Calculated properties

Ru2WV3 (P4/mmm, no. 123) by r2SCAN meta-GGA → small-sphere absorption in water over the 400–700 nm range 7.5 μm²/μm³, small-sphere absorption in water over the 700–1350 nm range 3.4 μm²/μm³